First-principles data

## YPdSn (Pnma)
r2SCAN results
density: 7.88 g/cm³
formation energy ΔEcp relative to the most competing phases: -53 meV atom⁻¹
energy of cohesion: 4.82 eV atom⁻¹
electronic density of states at the Fermi level N(EF): 0.43 per eV per atom

## β1-Ni₃Si, at 1.5 GPa
PBEsol results
cell parameter a: 3.454 angstrom
density: 8.228 g/cm³
mean distance to the closest neighbouring atom: 2.442 angstrom
shortest Ni–neighbor distance in the first coordination shell: 2.442 angstrom
longest Ni bond length in the first coordination shell: 2.442 angstrom
volume change: -0.616 %
expt.: Ni3Si (cubic, Pm-3m) at ambient pressure: density 7.87 g/cm³ (calculated from X-ray lattice constants); Ni3Si (L1_2, Pm-3m) at ambient pressure: a = 3.5 Å

## Cs₂CrSnCl₆ (#139)
r2SCAN+U+rVV10 results
calculated minimum direct band gap: 0.60 eV

## K₃VS₄ (#36)
r2SCAN+rVV10 results
formation energy per atom: -1.36 eV atom⁻¹

## TlFeF4 (P4/mmm)
r2SCAN results
density: 5.82 g/cm³
formation energy ΔEcp relative to the most competing phases: 23 meV atom⁻¹
energy of cohesion: 4.12 eV atom⁻¹

## RbCr5S8 (C2/m)
r2SCAN results
formation energy per atom: -1.15 eV atom⁻¹

## BeZnO₂(112̄0) surface (#156), 8.9 Å film
PW91 results
surface ionization potential: 5.91 eV

## tetradymite-type Sb₂SeTe₂ (#166), atomically thin sheet, 2 layers
LDA results
energy of cleavage: 0.31 J m⁻²